DFT results

When electrons in CuAl(SO4)2 (C2/m) is calculated with r2SCAN+SOC, the S at carrier concentration 1e+18 cm⁻³ and T = 300 K is -438 μV/K, the S at carrier concentration 1e+19 cm⁻³ and T = 300 K is -245 μV/K, the S at carrier concentration 1e+20 cm⁻³ and T = 300 K is -87 μV/K and the S at carrier concentration 1e+21 cm⁻³ and T = 300 K is -19 μV/K. We ran r2SCAN on Y2Sc (C2/m) and found that its fractional change in magnetic moment per fractional change in volume is 0.36 and its modulus of hydrostatic compression is 45.0 GPa. When Sr2PbSnO6 (P21/c) is calculated with r2SCAN, the static dielectric constant ε0 is 18. We ran r2SCAN on the (310) face of Y5SnTe4 (I4/m) and found that its work function φ is 3.2 eV.